DFT results

La4MnOS6 (No. 186) by r2SCAN => constant-volume heat capacity at 50 K 85 J/(mol K), constant-volume heat capacity at 100 K 179 J/(mol K), constant-volume heat capacity at 200 K 254 J/(mol K), constant-volume heat capacity at 298 K 277 J/(mol K), constant-volume heat capacity at 600 K 294 J/(mol K), constant-volume heat capacity at 1000 K 298 J/(mol K)
Bi2CoTi4 (No. 140) by r2SCAN => constant-volume heat capacity at 50 K 55.3 J/(mol K), constant-volume heat capacity at 100 K 114.8 J/(mol K), constant-volume heat capacity at 200 K 154.7 J/(mol K), constant-volume heat capacity at 298 K 165.2 J/(mol K), constant-volume heat capacity at 600 K 172.2 J/(mol K), constant-volume heat capacity at 1000 K 173.6 J/(mol K)
ZrSnS3 (Pnma) by r2SCAN+rVV10 => constant-volume heat capacity at 50 K 34.0 J/(mol K), constant-volume heat capacity at 100 K 69.5 J/(mol K), constant-volume heat capacity at 200 K 104.0 J/(mol K), constant-volume heat capacity at 298 K 114.5 J/(mol K), constant-volume heat capacity at 600 K 122.0 J/(mol K), constant-volume heat capacity at 1000 K 123.5 J/(mol K)
Gd3O7Os (No. 38) by r2SCAN => constant-volume heat capacity at 50 K 47 J/(mol K), constant-volume heat capacity at 100 K 104 J/(mol K), constant-volume heat capacity at 200 K 182 J/(mol K), constant-volume heat capacity at 298 K 220 J/(mol K), constant-volume heat capacity at 600 K 257 J/(mol K), constant-volume heat capacity at 1000 K 268 J/(mol K)